Simulation summary

Bi$_2$Mg$_2$Na in C2/m, No. 12 by DFT-LDA => incompressibility 28 GPa
Bi2(AsO5)(OH) in Cm by r²SCAN shifted to the HSE06 gap => absorption threshold for vertical transitions at α = 1 μm⁻¹ 4.56 eV, theoretical onset energy in excess of the band gap E$_g$ 1.13 eV, absorption threshold for vertical transitions at α = 10 μm⁻¹ 4.99 eV, direct absorption coefficient at 589 nm 0.00 per μm, ideal solar cell efficiency for a 0.5 μm thick absorber with direct absorption only 0.0 %
CCuFeLa in P4/nmm, No. 129 by r²SCAN + spin-orbit coupling => orbital moment μ$_L$ of Fe with magnetisation parallel to [110] 0.032 μ_B
In$_4$P$_4$SZn in R3m, No. 160, electron transport by r²SCAN + spin-orbit coupling => 300 K Seebeck coefficient when doped to 1e+18 carriers per cubic centimeter -214 μV K⁻¹, 300 K Seebeck coefficient when doped to 1e+19 carriers per cubic centimeter -73 μV K⁻¹, 300 K Seebeck coefficient when doped to 1e+20 carriers per cubic centimeter -22 μV K⁻¹
Fe2Pd4Pt3 in C2/m by r2SCAN meta-GGA => Fe-site μ$_{spin}$ magnitude (incl. SOC) 3.50 μ_B, Pd-site μ$_{spin}$ magnitude (incl. SOC) 0.29 μ_B, Pt-site μ$_{spin}$ magnitude (incl. SOC) 0.34 μ_B, total spin magnetic moment with spin-orbit coupling 8.88 μB per formula unit
AlCMn$_3$(110) slab in Pm-3m, No. 221, terminated by a half layer of Mn over MnAlC by r2SCAN meta-GGA => WF 3.72 eV
N$_3$NbTaV in P3m1, No. 156, under biaxial strain of +1% in the (0001) plane by WC => density of states within about 0.2 eV of the Fermi energy 0.145 states/eV per atom, strain-induced change in total energy 4.491 meV per atom, mean in-plane stress σ$_∥$ (positive = tensile) 7.369 GPa
Au$_8$CaGa$_4$ in I4/mmm, No. 139 by r2SCAN meta-GGA => spectral reflectance R(λ) at 450 nm 68 %, spectral reflectance R(λ) at 550 nm 72 %, spectral reflectance R(λ) at 633 nm 75 %, spectral reflectance R(λ) at 650 nm 76 %
WSi$_2$N$_4$/Bi$_2$Se$_3$ van der Waals heterostructure by r²SCAN+rVV10 with HSE06 band edges (remark: unreliable, as it has next to no gap; this method failed a lab check: barrier for holes) => valence band offset of the bottom layer with respect to the top layer -0.626 eV
KLiS(11-20) slab in P6$_3$/mmc, No. 194, 4.2 Å slab by BEEF-vdW => surface formation energy 0.44 J m⁻²
Fe$_3$MnO$_{16}$P$_4$ in Pm, No. 6 by r²SCAN+U => B/G ratio 1.18, longitudinal sound velocity 5.91 km s⁻¹, sound velocity v$_T$ (shear mode) 3.73 km s⁻¹, average elastic wave velocity v$_m$ 4.10 km s⁻¹, Debye characteristic temperature 542 K, minimum lattice thermal conductivity 1.5 W/(m·K)
CuHfInIr$_2$Sn$_2$Ta$_2$ in Imm2, No. 44 by r2SCAN meta-GGA => formation energy from the elements -0.45 eV/atom
manganic phosphate (MnPO$_4$) in Pnma, No. 62, XPS Mn 2p signal, reference: ferromagnetic MnP, in space group 62 by r2SCAN meta-GGA => ΔBE (initial-state contribution) -0.32 eV
CN$_7$V$_2$W$_6$ in P3m1, No. 156 by DFT (PBEsol) => density of states within about 0.4 eV of the Fermi energy 0.431 states/eV per atom
calcite-type InBO<sub>3</sub>, Er-for-In substitution, in the growth that favours it most by r²SCAN with HSE06 band edges => formation energy (E$_F$ = E$_g$/2) 0.23 eV
Cd$_4$MnPd$_5$ in P4/mmm, No. 123, non-spin-polarized by DFT (PBEsol) => volume 15.6 Å³/atom
AmGeO in R-3m, No. 166 by r2SCAN meta-GGA => formation energy relative to the convex hull 0.0 meV per atom, energy of cohesion 5.02 eV/atom, crystallographic density D$_x$ 9.76 g/cm^3, E$_{form}$ (SOC) -2.058 eV/atom
Na3AgS2 in Ibam by r²SCAN shifted to the HSE06 gap => absorption threshold for vertical transitions at α = 1 μm⁻¹ 3.76 eV, theoretical onset energy in excess of the band gap E$_g$ 0.51 eV, absorption threshold for vertical transitions at α = 10 μm⁻¹ 4.28 eV, direct absorption coefficient at 589 nm 0.00 per μm, ideal solar cell efficiency for a 0.5 μm thick absorber with direct absorption only 0.4 %
AlIr$_2$YZr in I-4m2, No. 119, +1.2% uniaxial deformation along [001] by PET-OMat-S (machine-learned potential) => volume 20.1 Å³/atom
C$_{24}$H$_{23}$BrO$_3$ in P1, No. 1 by r²SCAN+rVV10 => formation energy from the elements -0.14 eV/atom
GeSe$_6$Si$_2$ in Fdd2, No. 43 by r²SCAN+rVV10 => crystallographic density D$_x$ 3.97 g/cm^3, formation energy ΔE$_{cp}$ relative to the most competing phases 9 meV per atom, energy of cohesion 3.75 eV/atom
ordered Sn$_{0.5}$Ge$_{0.5}$S$_{0.75}$Se$_{0.25}$ in Cm, No. 8, under biaxial strain of +1% in the (001) plane by DFT-LDA => strain-induced change in total energy 1.217 meV per atom, mean in-plane stress σ$_∥$ (positive = tensile) 0.921 GPa
Ba$_7$Cd$_2$Hf$_4$O$_{21}$Zn$_4$ in C2/m, No. 12 by r2SCAN meta-GGA => volume 14.9 Å³/atom
AsBaMgSbSr in Cmc2$_1$, No. 36 by r2SCAN meta-GGA => refractive index for light polarized along the a axis 2.939, n$_b$ 2.846, refractive index n$_c$ (E ∥ c) 2.913
InLa$_3$Mg$_3$Pt$_2$ in P-62m, No. 189 by r2SCAN meta-GGA => density of states at the Fermi energy including spin-orbit interaction 0.53 per eV per atom
rutile GeO2 in P42/mnm, Ge vacancy by HSE06 hybrid DFT (remark: v_Ge(0) can rearrange into a lower defect; the host may rearrange around v_Ge(0); v_Ge can rearrange into a lower defect) => total magnetic moment in charge state 0 2 μ_B
Co4Ni2Ir3 in C2/m, 193Ir Mössbauer spectrum by r2SCAN meta-GGA => average Mössbauer isomer shift (IS) referenced to iridium metal 0.75 mm/s
cubic TiNiSn(110)/cubic NaBr(110) stack, fit 2 by r²SCAN+rVV10 => work of separation W$_{sep}$ 1.11 J m⁻², minimum distance across the interface d$_{min}$ 2.54 Å, interface dipole potential 1.87 eV
Hg(NH2)Cl in Pmma, holes by r²SCAN + spin-orbit coupling => 300 K Seebeck coefficient when doped to 1e+18 carriers per cubic centimeter 589 μV K⁻¹, 300 K Seebeck coefficient when doped to 1e+19 carriers per cubic centimeter 393 μV K⁻¹, 300 K Seebeck coefficient when doped to 1e+20 carriers per cubic centimeter 211 μV K⁻¹, 300 K Seebeck coefficient when doped to 1e+21 carriers per cubic centimeter 71 μV K⁻¹
ScIn2AlN4 in Amm2, at 5 GPa by PBEsol on HSE06 bands + spin-orbit coupling => directionally averaged electron mobility at 300 K 902.9 cm² V⁻¹ s⁻¹, orientation-averaged mobility of holes at 300 K 17.71 cm² V⁻¹ s⁻¹
AuCu2VSe4 in P-42m by BLYP => theoretical band gap 0.49 eV
Ba$_2$S$_6$ScTa in P2$_1$/c, No. 14 by r²SCAN + spin-orbit coupling (remark: The undoped crystal's own electrons and holes change the coefficient by 10 μV/K or more up to 10¹⁹ per cm³ at 900 K, and the second set's often at heavier doping and lower temperature too. Those values, of which some even have their sign reversed, hang on the gap, and on giving electrons and holes the same relaxation time. r2SCAN usually makes a gap too narrow. HSE06 gives these bands a gap of 1.47 eV) => undoped electrical conductivity over relaxation time along the best-conducting direction at 600 K 0.00090 ×10¹⁸ per Ω m s, undoped electrical conductivity over relaxation time along the best-conducting direction at 900 K 0.049 ×10¹⁸ per Ω m s, σ$_2$/τ (undoped, 600 K) 0.00069 ×10¹⁸ per Ω m s, σ$_2$/τ (undoped, 900 K) 0.041 ×10¹⁸ per Ω m s, undoped electrical conductivity over relaxation time along the third principal axis at 600 K 0.00066 ×10¹⁸ per Ω m s, undoped electrical conductivity over relaxation time along the third principal axis at 900 K 0.039 ×10¹⁸ per Ω m s